## PtCoGe (P3m1)
r²SCAN results
remark: doubtful: it relaxed to a cell whose proportions differ from the given one's by over 8%
unit cell volume (6 atoms): 85.73 Å³

## Al2PSb (P3m1)
PET-MAD-S 1.6 (machine-learned potential) results
unit cell volume: 99.32 Å³
number of formula units Z: 1
volume per atom: 24.83 Å³

## WRe (Cmmm)
PBE results
unit cell volume (4 atoms): 62.35 Å³

## Rh2Cu5 (C2/c)
r²SCAN+D3(BJ) results
unit cell volume (28 atoms): 336.5 Å³

## Rb4Ca3CdCl12 (Im-3m)
PET-MAD-S 1.6 (machine-learned potential) results
unit cell volume: 1210 Å³
number of formula units Z: 2

## AgAlSe2 (P-4m2)
optPBE-vdW results
unit cell volume (4 atoms): 102.1 Å³

## alpha-MnC2O4·2H2O
r²SCAN+U+rVV10 results
unit cell volume: 485.2 Å³
number of formula units Z: 4

## Ti2Cu3Ru (Cmmm)
BEEF-vdW results
unit cell volume: 166.9 Å³
number of formula units Z: 2

## Na2Be4(B2O5)(BO3)2 (P1)
PBEsol results
unit cell volume: 1621 Å³
number of atoms in the cell: 168

## Ca2RhGa6 (C2/m)
r²SCAN results
unit cell volume (Z = 2): 336.6 Å³

## AsI3 (R-3)
rev-vdW-DF2 results
unit cell volume (hexagonal axes, 24 atoms): 882.9 Å³

## WTeReS9 (P3m1)
PBEsol results
unit cell volume: 343.7 Å³
number of atoms in the cell: 12

## zinc-blende CdSe (F-43m)
Stillinger-Weber (force field) results
unit cell volume (Z = 4): 221.4 Å³
volume per atom: 27.68 Å³

## ScBO3 (Cmc21)
r²SCAN results
unit cell volume: 229.6 Å³
number of atoms in the cell: 20
volume per atom: 11.48 Å³

## Nb2PtPd3 (Pmm2)
HSE12s results
unit cell volume (6 atoms): 92.45 Å³
volume per atom: 15.41 Å³

## Rb2TeI4Br2 (C2/m)
r²SCAN+rVV10 results
unit cell volume: 714.8 Å³
number of formula units Z: 2

## TaPt3 (Pmmn)
PBEsol results
unit cell volume: 122.9 Å³
number of atoms in the cell: 8

## W5MoAl2 (P-4m2)
optB88-vdW results
unit cell volume: 124.6 Å³
number of formula units Z: 1

## Sn4SiGe3 (Pm)
MACE-MPA-0 (machine-learned potential) results
unit cell volume (8 atoms): 228.0 Å³

## TiWAlC (P63mc)
PBE results
unit cell volume: 107.9 Å³
number of formula units Z: 2

## Rb2HTeI (R3m)
r²SCAN+rVV10 results
unit cell volume (hexagonal axes, 15 atoms): 597.8 Å³

## HfVSe2Te2 (P-6m2)
r²SCAN+rVV10 results
unit cell volume (Z = 1): 152.4 Å³

## Cd2STe (P3m1)
SCAN results
unit cell volume: 118.5 Å³
number of atoms in the cell: 4
volume per atom: 29.62 Å³

## BaCaZn (I4mm)
PET-OMAD-S (machine-learned potential) results
unit cell volume: 205.8 Å³
number of atoms in the cell: 6

## AlBN2 (P-6m2)
PBE+D3 results
unit cell volume (Z = 1): 50.03 Å³

## ZnAl2As2Te (C2221)
r²SCAN results
unit cell volume (24 atoms): 592.8 Å³

## LaAgO2 (P2/c)
HSE06 results
unit cell volume: 146.3 Å³
number of formula units Z: 2
volume per atom: 18.29 Å³

## ScTaO4 (P-4m2)
PBEsol results
unit cell volume (Z = 1): 62.54 Å³

## hexagonal NbB2
r²SCAN results
unit cell volume (3 atoms): 27.70 Å³
volume per atom: 9.232 Å³

## BaHgS2 (Pmc21)
r²SCAN+rVV10 results
unit cell volume (16 atoms): 444.5 Å³

## Li2RhGe2 (R-3m)
r²SCAN results
unit cell volume (hexagonal axes, 15 atoms): 204.8 Å³
volume per atom: 13.65 Å³

## SrSn2TeS2 (C2)
MACE-MPA-0 (machine-learned potential) results
unit cell volume (12 atoms): 347.2 Å³